| Formula | Symmetry | System | Functional | Wire-grid polarizer transmittance at 365 nm [%] |
|---|---|---|---|---|
| Ru3OsGa4Al4 intermetallic | P4mm, tetragonal | gap: HSE06, wavelength: 365, period: 100, width: 30, height: 170 | Meep, on r2SCAN | 54 |